DFT results

At the r²SCAN with HSE06 band edges level, an O interstitial in Au$_3$ScO$_6$ (P$\bar{1}$) (remark: further charges may be stable) shows a ZPL energy for hole capture by the -1 charge state of 2.08 eV and a Franck–Condon shift for hole capture at charge -1 of 1.51 eV.

According to r²SCAN with HSE06 band edges, a N substitutional on O in vanadium pentoxide (Cc) (4a site (0.33, 0.5, 0.32), most favorable growth conditions for the defect) (remark: further charges may be stable) has a formation energy E$_f$ of the defect with charge +1 for a Fermi level at the top of the valence band of 2.27 eV, a formation energy E$_f$ of the defect with charge 0 for a Fermi level at the top of the valence band of 4.58 eV and a formation energy E$_f$ of the defect with charge -1 for a Fermi level at the top of the valence band of 6.14 eV.

At the PET-MAD-S 1.6 (machine-learned potential) level, Li4Ga4Se7Te (P3m1) (remark: doubtful: it includes the strain energy of another functional's geometry) shows a formation energy from the elements of -0.6 eV per atom.

At the r²SCAN+rVV10 level, In$_3$AsSe$_2$S (Pmn2$_1$) shows a magnetic moment of 0.0 Bohr magnetons per atom.